Simulation summary

With r²SCAN, we obtain for F4KSr in I41/amd an abs(C_Q) for Sr of 36.6 MHz, a highest Sr NQR frequency of 6.09 MHz, an electric field gradient (EFG) V_zz at fluorine nuclei of 12.0 ×10²¹ V/m² and an asymmetry parameter η of the F EFG tensor of 0.05.
Calculations on ZnAl2O4 in Cmcm with HISS yield a minimum optical phonon frequency ω_min at the Γ point (imaginary modes negative) of 68.42 cm-1.
Calculations on cubic Laves phase Al2Er with r²SCAN yield a spectral reflectance R(λ) at 450 nm of 60 %, a spectral reflectance R(λ) at 550 nm of 66 %, a spectral reflectance R(λ) at 633 nm of 62 % and a spectral reflectance R(λ) at 650 nm of 61 %.
With r²SCAN, we obtain for Si2Sn in I-4m2 (external pressure of 2 GPa) (remark: without LO-TO splitting) a highest Γ-point phonon frequency of 454 cm-1.